Simulation summary

lithium titanium oxyphosphate (LiTiO(PO4)) (Pnma) was studied in r²SCAN, where its self-trapping energy EST for electrons equals 0.80 eV, its separation between the self-trapped electron level and the bottom of the conduction band equals 1.74 eV and its depth of the small electron polaron state localised on titanium equals 1.74 eV. Within r²SCAN, potassium strontium orthovanadate (KSrVO4) (Pnma) is found to have a self-trapping energy EST for electrons of 1.00 eV, a separation between the self-trapped electron level and the bottom of the conduction band of 2.14 eV and a depth of the small electron polaron state localised on vanadium of 2.14 eV. Within r²SCAN, potassium orthomolybdate (K2MoO4) (Pna2_1) is found to have a self-trapping energy EST for electrons of 1.10 eV, a separation between the self-trapped electron level and the bottom of the conduction band of 2.39 eV and a depth of the small electron polaron state localised on molybdenum of 2.39 eV.